First-principles data

Rh2Sn intermetallic (Pnma, No. 62), (001) facet, 8.0-Å-thick slab by HSE06 hybrid DFT → density of states within about 0.2 eV of the Fermi level 0.542 states/eV per atom
ytterbium iridium oxide Yb6IrO12 (R-3, No. 148) by r²SCAN shifted to the HSE06 gap → refractive index at 589 nm (across c) 3.24, refractive index at 589 nm (along c) 2.94
orthorhombic Ruddlesden–Popper La4310 (Cmce, No. 64) by optB86b-vdW → spin moment of Ni 0.46 μB
K2TlUBr6 (C2/m) by r²SCAN+U → theoretical band gap 2.27 eV
orthorhombic barium indate, mobile electrons by HSE06 + spin-orbit coupling → Seebeck coefficient at 300 K (doping 1e+18 per cm³) -334 μV/K, Seebeck coefficient at 300 K (doping 1e+19 per cm³) -152 μV/K, Seebeck coefficient at 300 K (doping 1e+20 per cm³) -41 μV/K
NiSn4 intermetallic (I4/mmm, No. 139), +1.2% equibiaxial strain in (001) by r2SCAN meta-GGA → lowest optical phonon at the zone centre (negative if imaginary) 24.39 cm⁻¹
beta-potassium ditelluride (P63/mmc, No. 194) by r²SCAN+rVV10 → rms displacement at 298 K (K, c) 0.195 Å, rms displacement at 298 K (K, perpendicular to c) 0.169 Å, rms displacement at 298 K (Te, c) 0.157 Å, rms displacement at 298 K (Te, perpendicular to c) 0.175 Å
SbO2F (Cc, No. 9) by r2SCAN meta-GGA (remark: signs depend on the cell's orientation) → Pockels coefficient (r51) -0.44 pm/V, Pockels coefficient (r13) -0.33 pm/V, Pockels coefficient (r23) -0.22 pm/V, Pockels coefficient (r42) -0.12 pm/V